Within r2SCAN+U, CsNiFeF$_{6}$ (Imma, orthorhombic) is found to have an energy of formation of -2.7 eV per atom.
Within r2SCAN with HSE06 band edges, Al on Si's site in Cu2MgSiS4 (Pmn21) (in the growth that favours it most) is found to have a formation energy with Fermi level at valence band top (charge 0) of 1.26 eV and a formation energy with Fermi level at valence band top (charge -1) of 1.47 eV.
Within DFT-r2SCAN, TmNi2B2C (I4/mmm) is found to have a mean interband ε2 from 800 to 2500 nm of 19.
Within DFT-r2SCAN, Hf$_{3}$RhC (Cmcm, orthorhombic) is found to have an energy of formation of -0.8 eV per atom.
Sr$_{2}$Cu$_{2}$SbP (P$\bar{6}$m2, hexagonal) was studied in DFT-r2SCAN, where its theoretical band gap with spin-orbit coupling equals 0.00 eV.
ZrTi2CuO (I4/mcm) (on the lattice of ZrTi2PdO) was studied in DFT-r2SCAN, where its mean distance to the nearest neighbour equals 2.246 Å and its mean distance from the Cu site to its 8 nearest neighbours equals 2.774 Å.
C$_{14}$H$_{18}$Cl$_{4}$MoN$_{2}$ (C2/m, monoclinic) was studied in r2SCAN+rVV10, where its bulk over shear modulus equals 2.06, its longitudinal sound speed equals 3.50 km/s, its transverse sound speed equals 1.90 km/s, its mean sound speed equals 2.12 km/s, its Debye temperature equals 289 K and its minimum lattice thermal conductivity equals 0.85 W/(m K).
Within DFT-r2SCAN, NiGa$_{2}$ (I4/mmm, tetragonal) is found to have a bulk modulus of 123 GPa.
Within r2SCAN+rVV10, Fm-3m Au(111) on I4/mmm Ba4As2O(001) (remark: this method failed a lab check: work of separation) is found to have a work of separation of 1.33 J/m².
Within DFT-r2SCAN, VAsO$_{4}$ (Pnna, orthorhombic) is found to have a mean Bader charge (V) of 2.33 e, a mean Bader charge (As) of 1.87 e and a mean Bader charge (O) of -1.05 e.
VRh5Zn4 (P4/mmm) was studied in DFT-r2SCAN, where its plasma frequency equals 4.58 eV, its rms Fermi velocity equals 4.41 ×10⁵ m/s, its resistivity times mean free path equals 11.1 ×10⁻¹⁶ Ω m², its lowest plasma frequency equals 3.48 eV, its highest plasma frequency equals 5.04 eV and its resistivity times mean free path along best axis equals 9.16 ×10⁻¹⁶ Ω m².
Ag2SnS2Te (Imm2) was studied in PET-OMat-S (machine-learned potential), where its lowest optical phonon at the zone centre (negative if imaginary) equals 28.35 cm⁻¹.